Computed values

FeOF (space group P21) by r2SCAN+U → iron 3d occupation number per atom 5.6, occupied Fe 3d band center relative to the valence band maximum -5.60 eV, oxygen 2p occupation number per atom 5.2, occupied O 2p band center relative to the valence band maximum -2.43 eV, fluorine 2p occupation number per atom 5.7, occupied F 2p band center relative to the valence band maximum -4.34 eV
In8 Sb1 (space group I4/mmm, no. 139) by r2SCAN → antimony 5p occupation number per atom 3.1, band center ε_5p − E_F of occupied Sb states -2.95 eV
tau4-FeAl3Si2 (space group Pbcn, no. 60) by r2SCAN → iron 3d occupation number per atom 7.2, band center ε_3d − E_F of occupied Fe states -2.03 eV, aluminum 3p occupation number per atom 2.1, band center ε_3p − E_F of occupied Al states -4.80 eV, silicon 3p occupation number per atom 2.8, band center ε_3p − E_F of occupied Si states -4.17 eV
Ca1 Cu7 Ni5 (space group Imm2, no. 44) by r2SCAN → nickel 3d occupation number per atom 9.0, band center ε_3d − E_F of occupied Ni states -1.68 eV, copper 3d occupation number per atom 9.8, band center ε_3d − E_F of occupied Cu states -2.93 eV
Ca1 Ge1 In2 (space group P4/mmm, no. 123) by r2SCAN → germanium 4p occupation number per atom 2.9, band center ε_4p − E_F of occupied Ge states -2.23 eV
Ag4 La2 Mg3 (space group Cmce, no. 64) by r2SCAN → lanthanum 5d occupation number per atom 2.5, band center ε_5d − E_F of occupied La states -1.67 eV, lanthanum 4f occupation number per atom 0.1, band center ε_4f − E_F of occupied La states -1.45 eV, silver 4d occupation number per atom 9.8, band center ε_4d − E_F of occupied Ag states -5.15 eV
Ni1 Pt4 Zn3 (space group I4/mmm, no. 139) by r2SCAN → nickel 3d occupation number per atom 8.7, band center ε_3d − E_F of occupied Ni states -2.05 eV, platinum 5d occupation number per atom 9.2, band center ε_5d − E_F of occupied Pt states -3.42 eV, zinc 3d occupation number per atom 10, band center ε_3d − E_F of occupied Zn states -7.38 eV
h-lutetium manganite (space group P63cm, no. 185) by r2SCAN+U → oxygen 2p occupation number per atom 5.0, occupied O 2p band center relative to the valence band maximum -2.93 eV